With r2SCAN, we obtain for MnRh₂Al₃ (P4/mmm) (+2% biaxial strain parallel to (110)) a lowest optical-branch frequency at the BZ center (negative for an imaginary mode) of 105.6 cm^-1. Calculations on AcCuSO₆ (P312) with HSE06 yield a density of 6.411 g cm⁻³, an average nearest-neighbour interatomic distance of 1.786 Å, a lattice constant a of 4.894 Å, a unit-cell parameter c of 5.228 Å and a S-site bond length averaged over the 6 nearest neighbours of 1.659 Å. With r2SCAN, we obtain for MnNi₂Pd₈ (C2/m) a d ln M/d ln V of 0.16 and a bulk modulus B of 168 GPa. With LAK, we obtain for Cd₂SnSSe₂ (P3m1) (cell parameters taken from Cd₂ZnSSe₂) a calculated minimum direct band gap of 1.196 eV. Calculations on LaY₃S₆ (P2₁/m) with r2SCAN yield a C44 of 37.8 GPa, a C55 of 34.9 GPa, a C66 of 25.9 GPa, a C15 of 0.0 GPa, a C25 of -1.0 GPa and a C35 of -9.9 GPa. Calculations on CuAu-ordered Ga₀.₅Al₀.₅As (P4̄m2) with r2SCAN yield an ε_∞ (r2SCAN) of 9.66. Calculations on Sc2TiMnSi2 (P-4m2) with r2SCAN yield a DOS at the Fermi level of 0.53 per eV per atom. With r²SCAN+rVV10, we obtain for RbCaErBr₆ (P3̄1c) an in-plane (ab) hole effective mass of 11 m_e and a m*_h,∥c of 2.2 m_e. Calculations on CdSn₂S₃ (Cmcm) with LDA yield a density of electronic states g(E) within roughly 0.4 eV on either side of the Fermi level of 0.091 states/eV per atom. Calculations on Li as an interstitial at the interface of Ge on Si(001) (1.69×10¹⁴ per cm²) with r2SCAN yield a ΔE (interstitial in Si bulk minus main interface site) of 0.00 eV, an energy of an interstitial at the interface relative to the main interface site of 0.00 eV and a ΔE (interstitial in Ge bulk minus main interface site) of 0.10 eV. Calculations on GaAlB₂N₄ (Amm2) (-0.75% biaxial strain parallel to (001)) with optB86b-vdW yield a mean atomic volume of 8.2 Å^3/atom. Calculations on AuAs₃ (Pmm2) with r2SCAN yield a R at λ = 450 nm of 70 %, a R at λ = 550 nm of 67 %, a R at λ = 633 nm of 63 % and a R at λ = 650 nm of 63 %.